HfLi2Cl6 (P-31m), on the lattice of Li2HfBr6 by DD-r2SCANH => calculated Eg 7.75 eV
AsS5Br (P1) by HSE06, with r2SCAN's spin-orbit correction => calculated band gap Eg in the photovoltaic cell 2.88 eV